DFT results

Q: What does r²SCAN give for Ca3Ru4Ga4 (I-43m) (remark: metallic, and in good metals electrons carry most of the heat)?
A: The K/μ is 2.32, the longitudinal sound velocity v_L is 5.07 km/s, the shear wave velocity is 2.65 km/s, the mean sound speed is 2.97 km/s, the θ_Debye is 325 K and the κ_L,min is 0.78 W/(m K).

Task: estimate the GGA-PBEsol result for L10 VPt ((001) plane strained biaxially by -1%).
Answer: min. optical phonon freq. at Γ (imag. as negative) 178.0 1/cm

Q: What does r²SCAN give for the (1 1 1) intermetallic MgPd2Cu surface (Fm-3m, cubic) (terminated by a half-occupied layer of Mg over Pd)?
A: The perpendicular relaxation of the outermost magnesium atoms away from the slab's central plane is -0.12 Å.

Task: estimate the r²SCAN+U and HSE06 result for CaLaFeTiO6 (Pc, monoclinic).
Answer: piezoelectric stress coefficient e_33 maximized over crystal orientation 0.50 C/m², highest longitudinal piezoelectric charge constant d 3.1 pC/N, largest piezoelectric shear constant d 4.5 pC/N, absolute hydrostatic piezoelectric constant d_h 0.8 pC/N, effective g_33 along the optimum direction 8.1 mV m/N and maximum thickness-mode electromechanical coupling coefficient k_t² 0.2 %